Simulation summary

According to r²SCAN, Cr2Pd9Sn in P4/mmm, no. 123 has a unit cell volume (Z = 1) of 182.0 Å³ and a volume per atom of 15.17 Å³.
According to vdW-DF-cx, ordered Hf0.5Zr0.5O2 in P21/c, no. 14 has a unit cell volume of 151.9 Å³ and a number of atoms in the cell of 12.
At the r2SCAN+rVV10 level, Pt2TeSe4 in P-1, no. 2 shows a unit cell volume of 1597 Å³ and a number of formula units Z of 10.
At the GGA-PBEsol level, Nb2TiVO8 in C2/m shows a unit cell volume of 262.9 Å³, a number of formula units Z of 2 and a volume per atom of 10.95 Å³.
According to MACE-MPA-0 (machine-learned potential), ordered CdS0.5Te0.5 in P3m1, no. 156 has a unit cell volume (4 atoms) of 125.9 Å³.
At the SevenNet-0 (machine-learned potential) level, In3GaAlP5 in R3m, no. 160 shows a unit cell volume (hexagonal axes) of 723.4 Å³, a number of formula units Z of 3 and a volume per atom of 24.11 Å³.
At the r²SCAN level, Mn12N5 in P-31m, no. 162 shows a unit cell volume (34 atoms) of 390.7 Å³.
At the GGA-PBEsol level, LiLuCl4 in I41/a, no. 88 shows a unit cell volume of 509.8 Å³ and a number of formula units Z of 4.
According to r²SCAN, Pt3Si in I4/mcm, no. 140 has a unit cell volume (Z = 4) of 235.7 Å³.
At the GAM level, MnAgTl2Te4 in I-42m, no. 121 shows a unit cell volume (Z = 2) of 642.4 Å³.
At the MACE-MPA-0+D3(BJ) (machine-learned potential) level, LiTaN2 in R-3m shows a unit cell volume (hexagonal axes) of 150.0 Å³ and a number of formula units Z of 3.
At the r²SCAN level, RaSc2F8 in C2, no. 5 shows a unit cell volume (Z = 2) of 340.6 Å³.